Simulation summary

| formula | symmetry | case | expt. | theory | remark | result |
|---|---|---|---|---|---|---|
| Nb3MoV8 | #115 | - | - | DFT (LDA) | doubtful: it includes the strain energy of another functional's geometry | energy relative to the composition-weighted average of NbV2 and MoV2 in their Fd-3m forms -13.11 meV atom⁻¹ |
| MnC6O2N6H8 | #12 | - | - | r2SCAN+rVV10 and HSE06 | - | frequency ω of the strongest infrared-active mode 2257 1/cm; highest infrared intensity among the vibrational modes 4641 km/mol; total infrared absorption intensity 11421 km/mol; highest longitudinal-optic (LO) polar mode frequency 3434 1/cm |
| CaTa2O6 | #162 | - | - | r2SCAN+rVV10 | - | shear modulus 58 GPa; elastic modulus 149 GPa |
| fluorite-type SrCl2 | - | - | zone-centre TO phonon 148 cm⁻¹ (fluorite, 298 K) | LAK | - | ω_TO(Γ) 151 1/cm |
| LiTaF6 | C2/m | - | - | DFT-PBEsol | doubtful | electron effective mass 6.56 m_e |
| InAl2As2Sb | Pm | - | - | DFT (LDA) | - | E_form -0.28 eV/atom |
| Tl2AgICl6 | #12 | - | - | r2SCAN+rVV10 shifted to the HSE06 gap | - | calculated absorption onset energy minus bandgap 0.05 eV; direct absorption edge (α = 10 μm⁻¹) 1.80 eV; ideal PCE at 0.5 μm absorber thickness (direct transitions only) 28.1 % |
| MnSbO4 | #30 | - | - | r2SCAN+U shifted to the HSE06 gap | - | calculated absorption onset energy minus bandgap 0.42 eV; direct absorption edge (α = 10 μm⁻¹) 3.08 eV; direct absorption coefficient at 589 nm 0.30 per μm; ideal PCE at 0.5 μm absorber thickness (direct transitions only) 17.0 % |
| La2BiInO7 | #74 | free holes | - | HSE06 + spin-orbit coupling | - | maximum power factor per unit relaxation time (PF/τ) at 300 K 6.0 ×10¹⁰ W/(m K² s); maximum power factor per unit relaxation time (PF/τ) at 600 K 14 ×10¹⁰ W/(m K² s); maximum power factor per unit relaxation time (PF/τ) at 900 K 18 ×10¹⁰ W/(m K² s) |
| cubic ReO3 | - | - | - | DFT-r2SCAN | - | n(Re 5d) per atom summed over filled states 4.1; centroid of the occupied Re 5d PDOS (E_F = 0) -6.06 eV; n(O 2p) per atom summed over filled states 4.8; centroid of the occupied O 2p PDOS (E_F = 0) -4.93 eV |
| ZrRh3(100)/tetragonal BaTiO3(100) | - | - | - | r2SCAN+rVV10 | - | shortest distance across the interface 2.06 angstrom; interface dipole (ID) 0.12 eV |
| olivine-type NaHoGeO4 | - | at 600 kelvin | - | DFT-r2SCAN | - | 50% thermal conductivity accumulation frequency at 100 nm grain size 64 1/cm; 90% thermal conductivity accumulation frequency at 100 nm grain size 217 1/cm |
| Hf3In | #139 | - | - | DFT-r2SCAN | - | interband ε_2 at 0.5 eV 45; interband ε_2 at 0.75 eV 47; interband ε_2 at 1 eV 39; interband ε_2 at 1.25 eV 31; interband ε_2 at 1.5 eV 28; interband ε_2 at 2 eV 20 |
| Ca2CuAu3Ge4 | #115 | - | - | DFT-r2SCAN | - | resistivity × MFP, worst axis 17.6 ×10⁻¹⁶ Ω m² |
| YAs3O9 | #9 | - | - | DFT-r2SCAN | - | shear modulus 20.7 GPa; elastic modulus 50.5 GPa; Poisson coefficient 0.22; crystallographic density D_x 3.60 g/cm3; inverse volume compressibility 28.4 GPa; universal anisotropy index (5G_V/G_R + K_V/K_R − 6) 0.79 |
| ullmannite-type IrSbSe | P213 | - | - | DFT-r2SCAN | - | static dielectric constant κ 20.4 |
| Cs2ReI2Br4 | #139 | - | - | r2SCAN+rVV10 | - | n(Br 4p) per atom summed over filled states 5.4; occupied Br 4p band center relative to the valence band maximum -2.17 eV |
| Co5Pt6Ni(001) surface | #71 | 5.6 Å thick film | - | DFT-r2SCAN | doubtful: it includes the strain energy of another functional's geometry | surface energy γ 2.11 J m⁻² |
| MoPt2Ge2Si | #26 | - | - | DFT-r2SCAN | - | NN Pt–Si separation 2.38 angstrom; NN Pt–Ge separation 2.49 angstrom; NN Mo–Ge separation 2.57 angstrom |
| Mg3Zn5Mo8O31(O2) | #6 | - | - | derived from HSE06, and from the study of self-trapping (r2SCAN, with the carrier's self-interaction removed), with any spin-orbit correction | - | calculated E_g (incl. any SOC shift) − STH level depth 2.32 eV |
| ZrTaB4 | P6/mmm | - | - | DFT-r2SCAN | - | E_form -0.89 eV/atom |
| BaGa2(P2O7)2 | #2 | conduction electrons | - | HSE06 + spin-orbit coupling | - | 600 K Seebeck coefficient when doped to 1e+18 carriers per cubic centimeter -499 μV K⁻¹; 600 K Seebeck coefficient when doped to 1e+19 carriers per cubic centimeter -303 μV K⁻¹; 600 K Seebeck coefficient when doped to 1e+20 carriers per cubic centimeter -128 μV K⁻¹ |
| Rb2Ca2Be3F12 | P213 | - | - | DFT-r2SCAN | - | E_form -3.67 eV/atom |
| Cd2Si2As3P | #5 | - | - | DFT-r2SCAN | - | phonon cut-off frequency ν_max 467 1/cm; maximum longitudinal phonon frequency at the Gamma point 467 1/cm; average phonon wavenumber 212 1/cm; first-moment Debye temperature 407 K; maximum phonon gap 82 1/cm; ZPE 39.5 meV atom⁻¹ |